compound; symmetry; method; result
Sb3GaAs4; R3m; PBE; "cell volume (hexagonal axes) 841.1 Å³; number of atoms in the cell 24; volume per atom 35.05 Å³"
PtCuAl2; Cmme; PBEsol; "unit cell volume 218.7 Å³; number of atoms in the cell 16; volume per atom 13.67 Å³"
low-temperature orthorhombic La2CuO4; -; r2SCAN; "unit cell volume 381.1 Å³; number of atoms in the cell 28"
CeTiGe; I4/mmm; PBEsol; "volume of the unit cell 249.9 Å³; number of formula units Z 4"
GeCSn6; Cmm2; PBEsol; "cell volume V 466.8 Å³; number of atoms in the cell 16"
AgNiAl3; P3m1; EAM (force field); "volume of the unit cell 85.46 Å³; number of atoms in the cell 5; volume per atom 17.09 Å³"
Na2H4InO4I; P4/nmm; GAM; "volume of the conventional unit cell 371.8 Å³; number of atoms in the cell 24; volume per atom 15.49 Å³"
W23TcN48; C222; r2SCAN; unit cell volume (144 atoms) 2982 Å³
YbTe; Fm-3m; r²SCAN-L; unit cell volume (Z = 4) 248.2 Å³
NaBeSb; P63/mmc; r2SCAN; "cell volume (Z = 2) 139.0 Å³; volume per atom 23.16 Å³"
Ga2AlN3; P-3m1; MACE-MPA-0 (machine-learned potential); "volume of the conventional unit cell 55.61 Å³; number of atoms in the cell 6; volume per atom 9.268 Å³"
Y2NiPtO6; P21/c; r²SCAN+U; volume of the conventional unit cell (Z = 2) 228.8 Å³